Crystal	Symmetry	Theory	Reflectance at a wavelength of 450 nm [%]	Reflectance at a wavelength of 550 nm [%]	Reflectance at a wavelength of 633 nm [%]	Reflectance at a wavelength of 650 nm [%]
Cr1 Ir2 V1	P4/mmm, no. 123	r2SCAN	62	63	63	64
Ba1 In1 Pd1 Sr1	R3m, no. 160	r²SCAN+rVV10	37	58	57	60
Au2 Sb3	R-3m, no. 166	r2SCAN	86	86	83	82
YNi5Ga7	Imm2	r2SCAN	48	48	48	50
Ge5 Rh3 Sr2	Ibam, no. 72	r2SCAN	43	50	51	52
Pb3 Y1	Pm-3m, no. 221	r2SCAN	68	71	74	75
Ta4WRh	P4/mmm	r2SCAN	53	60	64	64
Hg1 Ru2 Y3	P4/mmm, no. 123	r2SCAN	39	49	52	52
NiCu2Au4	I4/mmm	r2SCAN	58	64	62	63
Al1 Pt6 Ti1	P4/mmm, no. 123	r2SCAN	68	62	59	58
Cu15 Rh2 Y2	R-3m, no. 166	r2SCAN	62	64	67	68
Co1 Ge1 Sc1	P4/nmm, no. 129	r2SCAN	44	45	48	49
HfTaSe4	P2/m	r²SCAN+rVV10	26	38	44	44
Au2 Ga1 Nb1	P4/mmm, no. 123	r2SCAN	58	59	59	59
Ga3 Ge2 Mg3 Zn1	P-62m, no. 189	r2SCAN	74	62	63	64
Pd6 Sc1 Zr1	P4/mmm, no. 123	r2SCAN	68	63	59	58
Ag2 Ir1 Mg6	P-3m1, no. 164	r2SCAN	70	71	74	73
Au2 Mg1 Pd6	C2/m, no. 12	r2SCAN	57	62	65	65
NiRuCuSi	F-43m	r2SCAN	44	49	57	58
Pd1 Rh4 Sb3 Sr2	P-4m2, no. 115	r2SCAN	46	52	50	51
Ce3 Sb5 Ti1	P6<sub>3</sub>/mcm, no. 193	r²SCAN+rVV10	48	49	51	51
Pd2 Pt8 Sb1	C2/m, no. 12	r2SCAN	62	68	69	70
In3 La3 Pd2	P-62m, no. 189	r2SCAN	44	53	55	56
NbV2Al4	I4/mmm	r2SCAN	48	53	49	49